DFT results

Compound  Symmetry  System  Functional  Remark  Result
Ni₂MnBr₆  C2/m  -  r2SCAN+U+rVV10  -  net magnetization 0.0 μB/atom
CaCN₂(01-12) on KCl(100)  -  -  r2SCAN+rVV10 with HSE06 band edges  -  valence band lineup (film measured from the substrate) 2.23 eV; conduction band lineup (film measured from the substrate) 0.490 eV
CsBaVS₄  Pnma  evaluated at temperature T = 300 K  r2SCAN+rVV10  -  100 × F_cubic/F_harmonic at classical thermal displacements 18; percent of heat-carrying phonon scattering due to four-phonon processes 17; percentage contribution of tunneling to thermal conductivity 21
La₂MnPt₄Sn₃  P-4m2  -  r2SCAN meta-GGA  -  calculated band gap with SOC 0.00 eV
MgNbVO6  P42nm  -  r2SCAN meta-GGA  -  average electronic dielectric constant 7.17
Ca₂Cu₃Si₅  Pm  -  r2SCAN meta-GGA  -  net magnetization 0.0 μB/atom
ScPdAg  Cmcm  -  r2SCAN meta-GGA  -  occupation n_3d per Sc atom 1.8; EF-referenced center of mass of the occupied Sc 3d partial DOS -2.28 eV; occupation n_4d per Pd atom 9.3; EF-referenced center of mass of the occupied Pd 4d partial DOS -3.29 eV; occupation n_4d per Ag atom 9.8; EF-referenced center of mass of the occupied Ag 4d partial DOS -5.34 eV
CaAgRhH₆  F-43m  -  r2SCAN meta-GGA  -  softest optical mode frequency at q = 0 (negative if unstable) 63.74 cm⁻¹; mean electronic dielectric constant ε∞ 5.090; static refractive index n(0) averaged over directions 2.256; birefringence Δn (ne − no) 0.000
Ba8Au2P  C2/m  (001) surface, 14.8 Å film  DFT (PBEsol)  -  γ_surf 0.3 J m⁻²
HfP₂S₆  R3  -  HSE06 hybrid DFT  -  calculated band gap of the monolayer 3.12 eV
PbO-type iron telluride  -  -  r2SCAN+rVV10, corrected for spin-orbit coupling  -  enthalpy of formation -0.1 eV/atom
cadmium germanium nitride (CdGeN₂)  I-42d  missing N atom  r2SCAN with HSE06 band edges  -  luminescence band width at 300 K for capture of an electron by the defect with charge +2 0.41 eV
MgZrRuAg  P4mm  -  rSCAN  -  enthalpy of formation -0.3 eV/atom
CuGa₂AsSe₂  Cmc2₁  -  r2SCAN meta-GGA  -  n-type DOS effective mass 0.081 m₀; electron effective density of states (Nc) at 300 K 5.8e+17 per cm³; energy separation between the two lowest conduction bands 0.49 eV; hole effective mass mp* 0.85 m₀; valence band DOS mass 2.4 m₀; effective DOS Nv (T = 300 K) 9.4e+19 per cm³
Ba₂LaCu₂NbO₈  I4/mcm  -  r2SCAN meta-GGA  -  B/G 1.81; longitudinal speed of sound 5.89 km s⁻¹; shear-wave speed cs 3.33 km s⁻¹; average sound velocity 3.70 km s⁻¹; Debye temperature (ΘD) 462 K; minimum lattice thermal conductivity 1.2 W/m-K
Sb₃Se₄  C2/m  -  r2SCAN+rVV10  -  cell volume per atom 29 Å³/atom
C4H14F5InN2  Ibam  holes  r2SCAN+SOC  The holes are so heavy that they may hop rather than move in bands, which the calculation assumes  thermopower S with 1e+18 carriers/cm³ at 300 K 791 μV/K; thermopower S with 1e+19 carriers/cm³ at 300 K 592 μV/K; thermopower S with 1e+20 carriers/cm³ at 300 K 394 μV/K; thermopower S with 1e+21 carriers/cm³ at 300 K 198 μV/K
C₁₀H₂₀N₂NiS₄  P2₁/c  -  r2SCAN+rVV10  -  occupation n_2p per C atom 2.8; barycentre of the filled part of the C 2p band referenced to the valence band edge Ev -5.99 eV; occupation n_3p per S atom 4.3; barycentre of the filled part of the S 3p band referenced to the valence band edge Ev -3.28 eV
Ag₂MnPbSe₄  I-42m  -  r2SCAN-L  -  density of states within about 0.2 eV of the Fermi energy 0.489 states/eV per atom; DOS spin polarization near EF 30.63 %; largest on-site spin moment 3.979 μB
Sn₃Ge₂  Cm  sheared by +3.6% between the [100] and [010] axes  PET-MAD-S 1.6 (machine-learned potential)  -  total energy per atom referenced to zero strain 1.697 meV atom⁻¹; shear stress 0.610 GPa
KPdHCl₆  P-1  -  r2SCAN+rVV10  -  absolute value of eQV_zz/h at the hydrogen nucleus 0.036 MHz; position of the highest-frequency peak in the hydrogen NQR spectrum 0.030 MHz
Mg₆Zn₂Ga  Immm  -  r2SCAN meta-GGA  -  g(EF) 0.33 per eV per atom
red zinc diphosphide  -  (1 0 3) slab, P-terminated, with Zn beneath, from the bulk band edges  HSE06 hybrid DFT  -  surface ionization potential (IP) 5.9 eV
Fm-3m K2PdCl6(100) on Pnma CaSc2O4(001)  -  -  r2SCAN+rVV10 with HSE06 band edges  -  valence band lineup (film measured from the substrate) -0.43 eV; conduction band lineup (film measured from the substrate) -3.49 eV